Calculated properties

According to r²SCAN with HSE06 band edges, interstitial H in CaCrO4 [I41/amd] has a ZPL energy for hole capture by the 0 charge state of 2.48 eV, a mean phonon energy ħω for hole capture at q = 0 of 89 meV, a peak emission energy Eem for hole capture at charge 0 (if radiative) of 1.74 eV and a full width at half maximum of the emission band at 300 K for hole capture at charge 0 of 0.62 eV.
At the r²SCAN with HSE06 band edges level, the Mg_In defect in AgMg₂InS₄ [I4̄2m] shows a ZPL position for electron capture by a center of charge 0 of 2.15 eV.